Compound	Symmetry	Method	Result
Rh7Sn	Fm-3m	DFT-r2SCAN	unit cell volume (32 atoms) 460.2 Å³
hexagonal Ba5Ru2O9I2	P63mc	r2SCAN+rVV10	volume of the conventional unit cell 779.4 Å³; number of atoms in the cell 36
tetragonal Sc3Ru2Si	P4/mmm	HISS	cell volume V (Z = 1) 99.13 Å³
tetragonal LiYO2	I41/amd	r2SCAN+D3(BJ)-ATM	volume of the unit cell (Z = 4) 202.0 Å³
orthorhombic Y2AuTe	Cmcm	r2SCAN+rVV10	cell volume V 422.2 Å³; number of formula units Z 4; volume per atom 26.39 Å³
monoclinic Lu2B4O9	C2	DFT-r2SCAN	cell volume 413.7 Å³; number of atoms in the cell 30; volume per atom 13.79 Å³
trigonal ordered In0.25Ga0.75Te	P3m1	DFT (LDA)	cell volume (8 atoms) 243.2 Å³; volume per atom 30.40 Å³
Sc2BGe2	I4/mmm	DFT-PBEsol	unit cell volume 183.2 Å³; number of atoms in the cell 10; volume per atom 18.32 Å³